Ta₄W₃Al (Pmmm, #47) by r2SCAN → energy width ΔE of the hyperbolic window 0.00 eV, average imaginary part of the interband relative permittivity (800–2500 nm) 38
Sr₂Pd₄ZnAs₃ (P4̄m2, #115) by r2SCAN → energy width ΔE of the hyperbolic window 0.00 eV, average imaginary part of the interband relative permittivity (800–2500 nm) 25
Zr₂Ni₉Sn (P4/mmm, #123) by r2SCAN → energy width ΔE of the hyperbolic window 0.00 eV, average imaginary part of the interband relative permittivity (800–2500 nm) 43
La₃Zn₇Ga₄ (C2/m, #12) by r2SCAN → energy width ΔE of the hyperbolic window 0.00 eV, average imaginary part of the interband relative permittivity (800–2500 nm) 46